First-principles data

Co1 Ge4 Mn2 Ni1 Y2 [C222]
functional: r2SCAN meta-GGA
remark: without LO-TO splitting
highest optical phonon frequency at Γ: 284 cm⁻¹

Ca1 Mn1 Sb2 [P4/nmm]
functional: r2SCAN meta-GGA
V/N: 26.1 A^3/atom

YAG (Y$_3$Al$_5$O$_{12}$) [Ia$\bar{3}$d], Ti substituting for Al (TiAl), at (0, 0, 0), Wyckoff 16a
functional: r2SCAN with HSE06 band edges
number of unpaired electrons in the +1 charge state: 0.00
number of unpaired electrons in the 0 charge state: 1
number of unpaired electrons in the -1 charge state: 2

Cs2 S1 [Fm$\bar{3}$m]
functional: r2SCAN meta-GGA
lowest optical phonon frequency at Γ (imaginary shown as negative): 62.78 cm⁻¹
orientation-averaged phonon thermal conductivity at 300 K: 1.514 W/(m·K)
average κ$_L$ at 300 K (isotopically pure): 1.514 W/(m·K)

Au1 C1 Mn2 [P6$_3$/mmc]
functional: r2SCAN meta-GGA
real relative permittivity (n² − k²) at 633 nm: -5.2
ε″(633 nm): 22

B1 Ga1 In3 P5 [R3m], with the lattice vectors of In$_3$GaBAs$_5$
functional: DFT (PBEsol)
calculated E$_g$: 0.00 eV

ordered KNa$_{0.5}$Li$_{0.5}$O [Ibam]
functional: r2SCAN meta-GGA
mean Bader charge on potassium atoms: 0.76 e
mean Bader charge on sodium atoms: 0.82 e
mean Bader charge on lithium atoms: 0.88 e
mean Bader charge on oxygen atoms: -1.61 e

Pm-3m KTaO3(110) on Fm-3m ZrO2(110)
functional: r2SCAN+rVV10
work of separation per unit area: 1.79 J/m²
shortest interatomic distance across the interface: 1.91 Å
interface dipole potential: 0.73 eV

B1 Cu2 Ir3 Mg3 [P$\bar{6}$2m]
functional: r2SCAN meta-GGA
average interband ε₂ between 800 and 2500 nm: 36

Bi1 C2 Hf4 Sb1 [P$\bar{6}$m2]
functional: r2SCAN meta-GGA
E$_F$-referenced center of mass of the occupied Bi 6p partial DOS: -3.69 eV
5s orbital population per Sb atom (occupied states): 1.5
E$_F$-referenced center of mass of the occupied Sb 5s partial DOS: -10.01 eV
5p orbital population per Sb atom (occupied states): 3.5
E$_F$-referenced center of mass of the occupied Sb 5p partial DOS: -3.49 eV

CoFeO(BO3) warwickite [Pnma]
functional: r2SCAN+U
electron effective mass: 5.20 m₀

C5H9EuN2O8 [C222_1]
functional: r2SCAN+rVV10
Bader volume averaged over N sites: 17.8 Å³
Bader volume averaged over H sites: 4.8 Å³
Bader volume averaged over Eu sites: 14.6 Å³
Bader volume averaged over C sites: 6.6 Å³
Bader volume averaged over O sites: 15.8 Å³

Al1 Au4 La2 Si3 [P$\bar{4}$m2]
functional: r2SCAN meta-GGA
electric field gradient (EFG) V$_{zz}$ at lanthanum nuclei: 5.27 ×10²¹ V/m²
EFG asymmetry parameter η at the La site: 0.77
abs(C$_Q$) for La: 26.3 MHz
highest-frequency La NQR line: 5.27 MHz
electric field gradient (EFG) V$_{zz}$ at aluminum nuclei: -2.46 ×10²¹ V/m²
EFG asymmetry parameter η at the Al site: 0.00

Co2 F6 Sr1 [P$\bar{3}$1m]
functional: r2SCAN+U
magnetisation μ$_{0M}$: 0.54 T

interface of PbZr$_{0.5}$Hf$_{0.5}$O$_3$ with LaScO$_3$, coherently strained to (001)-oriented LaScO$_3$
functional: a dielectric-dependent hybrid+SOC
remark: this method failed a lab check: barrier for electrons
band offset CBM(LaScO$_3$) − CBM(PbZr$_{0.5}$Hf$_{0.5}$O$_3$): 1.872 eV

Al2 O7 Sn2 [C2/c]
functional: r2SCAN+rVV10
formation energy from the elements: -2.42 eV/atom